a ZrIr3(100) [Pm-3m] contact on lead sulfide (100) [Fm-3m] was studied in r²SCAN+rVV10 with HSE06 band edges (remark: this method failed a lab check: a barrier's change between two metals on one substrate), where its p-type barrier height equals 0.21 eV.
RbTaH2Cl8 (P-1) was studied in r²SCAN+rVV10, where its calculated smallest same-k valence-to-conduction gap with SOC equals 3.15 eV.
TlGe2VBr8 (P-3, #147) was studied in r²SCAN+U+rVV10 shifted to the HSE06 gap, where its calculated absorption onset energy minus bandgap equals 0.02 eV, its direct absorption onset at α = 10 μm⁻¹ equals 4.12 eV, its α_dir(589 nm) equals 0.00 per μm and its ideal solar cell efficiency η (thickness L = 0.5 μm, direct absorption) equals 16.1 %.
Within GAM, In2Al2AsSb3 (P-4m2) (on the lattice of In2Al2PSb3) is found to have a min. optical phonon freq. at Γ (imag. as negative) of 45.28 cm^-1.
NH3 (P213, #198) was studied in r²SCAN+rVV10, where its phonon free energy at 50 K equals 257 meV per atom, its phonon free energy at 100 K equals 256 meV per atom, its phonon free energy at 200 K equals 250 meV per atom, its phonon free energy at 298 K equals 240 meV per atom, its phonon free energy at 600 K equals 188 meV per atom and its phonon free energy at 1000 K equals 85 meV per atom.
Within r2SCAN, the (111) NiLaSb surface (F-43m, #216) (top layer La, then Ni, from the bulk band edges) is found to have a surface IP of 2.58 eV.
Within HSE06, TiK2Br4I2 (C2/m, #12) (at 6 GPa) is found to have a calculated minimum direct band gap of 1.998 eV.
Within r2SCAN, YRuPtGe2 (I-4m2) is found to have an ε2^inter(3 eV) of 10 and an ε2^inter(5 eV) of 9.8.
calcium scandate (100) [Pnma] with a vanadium pentoxide (001) [P21/m] overlayer was studied in r²SCAN+rVV10 with HSE06 band edges, where its valence band step from CaSc2O4 to V2O5 equals -1.82 eV and its conduction band step from CaSc2O4 to V2O5 equals -4.18 eV.
GaRuMnW (F-43m, #216) was studied in r2SCAN, where its CIE L* equals 84, its a* equals -4, its colour coordinate b* equals 3 and its CIELAB chroma C* equals 5.
Within HSE06, SiTeS (P21/c, #14) is found to have a calculated band gap of 2.37 eV.
Within r²SCAN+rVV10, La4GeAsTe2 (P2/m) is found to have a single-crystal elastic constant C44 of 51.2 GPa, a single-crystal elastic constant C55 of 51.1 GPa, a single-crystal elastic constant C66 of 38.1 GPa, a single-crystal elastic constant C15 of -20.9 GPa, a single-crystal elastic constant C25 of 20.5 GPa and a single-crystal elastic constant C35 of -0.2 GPa.
Within r2SCAN, Ga3InCa (Pmn21, #31) is found to have a closest In–Ga contact distance of 2.64 Å, a nearest-neighbour spacing d(Ga–Ga) of 2.68 Å and a closest Ca–Ga contact distance of 2.97 Å.
Within r²SCAN+rVV10, PmNaK2Br6 (P21/c, #14) (remark: 4f levels left out) is found to have an energy above the hull (EAH) of 30 meV per atom and a theoretical density of 3.68 g/cm3.
Within r²SCAN+rVV10, the (112) V5GeB2 surface (I4/mcm, #140) is found to have a surface energy of 3.54 J m⁻².
Within r2SCAN, double perovskite AlLiNa2H6 is found to have a K0 of 37 GPa.